Calculated properties

H$_5$NCl$_2$ (Imm2)
functional: PET-MAD-S 1.6+D3(BJ) (machine-learned potential)
conventional cell volume: 218.5 Å³
number of atoms in the cell: 16

PbAs$_2$O$_6$ (P-31m)
functional: PET-OMat-S (machine-learned potential)
unit cell volume (Z = 1): 119.3 Å³

half-Heusler ZrCoSb
functional: LDA
cell volume: 213.5 Å³
number of formula units Z: 4
volume per atom: 17.79 Å³

PtAu$_2$Sn$_2$Bi$_2$ (C2/m)
functional: r2SCAN
volume of the unit cell: 341.5 Å³
number of formula units Z: 2
volume per atom: 24.39 Å³